r2SCAN run on monoclinic Li4CoFeS4 (Cm) finished: calculated density = 2.80 g/cc, energy above the lowest-energy combination of other phases = 67 meV per atom, cohesion energy = 3.81 eV per atom
AM05 run on NiAs-type MgTe (P63/mmc), (0001)-plane biaxial strain: +1.5% finished: static dielectric constant = 20.1; vs experimental value: unstrained MgTe (β, wurtzite, P63mc): static permittivity = 6.1